First-principles data

MACE-MPA-0 (machine-learned potential) gives orthorhombic NbTiO$_{4}$ (Cmmm, #65) a unit cell volume (12 atoms) of 138.3 Å³.